Within r²SCAN, YPtP (space group P-6m2) is found to have a S11 + S12 at 0 K of 3.13 1/TPa, an elastic compliance constant s13 at T = 0 K of -1.57 1/TPa and an elastic compliance constant s33 at T = 0 K of 7.82 1/TPa. B (space group Pnnm) was studied in r²SCAN, where its elastic compliance constant s11 at T = 0 K equals 1.64 1/TPa, its elastic compliance constant s22 at T = 0 K equals 1.89 1/TPa, its elastic compliance constant s33 at T = 0 K equals 2.27 1/TPa, its elastic compliance constant s12 at T = 0 K equals -0.20 1/TPa, its elastic compliance constant s13 at T = 0 K equals -0.09 1/TPa and its elastic compliance constant s23 at T = 0 K equals -0.30 1/TPa. Within r2SCAN+rVV10, Bi2OS2 (space group P4/nmm) is found to have a S11 + S12 at 0 K of 5.22 1/TPa, an elastic compliance constant s13 at T = 0 K of -2.21 1/TPa and an elastic compliance constant s33 at T = 0 K of 13.6 1/TPa. TbMn2Si2 (space group I4/mmm) was studied in r²SCAN, where its S11 + S12 at 0 K equals 5.57 1/TPa, its elastic compliance constant s13 at T = 0 K equals -1.33 1/TPa and its elastic compliance constant s33 at T = 0 K equals 6.00 1/TPa. Within r²SCAN, corundum-type Mg4Ta2O9 is found to have a S11 + S12 at 0 K of 2.78 1/TPa, an elastic compliance constant s13 at T = 0 K of -0.80 1/TPa and an elastic compliance constant s33 at T = 0 K of 3.96 1/TPa.